Ga12PdLu4 (space group Im-3m) by PBEsol, quasi-harmonic to first order => mean linear thermal expansion from 300 to 1000 K by PBEsol 16.2 10⁻⁶/K, mean linear thermal expansion at 300 K by PBEsol 15.6 10⁻⁶/K, mean Grüneisen parameter at 300 K by PBEsol 1.82, thermal pressure coefficient at 300 K by PBEsol 4.16 MPa/K
TbLaC4 (space group C2/m) by PBEsol, quasi-harmonic to first order => mean linear thermal expansion from 300 to 1000 K by PBEsol 10.6 10⁻⁶/K, mean linear thermal expansion at 300 K by PBEsol 9.5 10⁻⁶/K, mean Grüneisen parameter at 300 K by PBEsol 1.40
ThSmN2 (space group R-3m) by PBEsol, quasi-harmonic to first order => mean linear thermal expansion from 300 to 1000 K by PBEsol 7.7 10⁻⁶/K, mean linear thermal expansion at 300 K by PBEsol 7.0 10⁻⁶/K, mean Grüneisen parameter at 300 K by PBEsol 1.57, thermal pressure coefficient at 300 K by PBEsol 3.53 MPa/K